| Compound | Symmetry | Theory | ρ_calc [g/cm³] |
|---|---|---|---|
| O6UV2 | P-31m | r2SCAN+U | 7.04 |